Simulation summary

In₃GaAs₃Bi (#123); PBEsol; volume of the unit cell (8 atoms) 190.9 Å³; volume per atom 23.86 Å³
Ba2LuWO6 (C2/m); PBEsol; cell volume (Z = 2) 283.6 Å³
BaScPd₂Ga₂ (#164); SCAN+rVV10; cell volume (Z = 1) 129.5 Å³
CsRb₃K₂Br₆ (#65); SevenNet-l3i5 (machine-learned potential); cell volume (24 atoms) 885.8 Å³
Ti₂IrRh₅ (#139); PET-MAD-S 1.6 (machine-learned potential); unit cell volume 224.9 Å³; number of atoms in the cell 16
ordered Cs₀.₄Li₀.₆At (#12); PET-MAD-S 1.6 (machine-learned potential) (remark: doubtful: it relaxed to a cell whose proportions differ from the given one's by over 8%); cell volume 888.6 Å³; number of atoms in the cell 20
WMoS₂Te₂ (#160); r²SCAN+D3(BJ); unit cell volume (hexagonal axes, 18 atoms) 387.8 Å³; volume per atom 21.54 Å³
TiAgBr₆ (#2); PBEsol; volume of the conventional unit cell (Z = 1) 239.2 Å³; volume per atom 29.90 Å³